Simulation summary

AuAg2Sn2 (I4mm, No. 107) was studied in PET-OMat-S (machine-learned potential), where its cell volume V equals 216.6 Å³ and its number of atoms in the cell equals 10.
Within vdW-DF-cx, Cr2CP2 (R-3m, No. 166) is found to have a cell volume V (hexagonal axes) of 163.7 Å³ and a number of formula units Z of 3.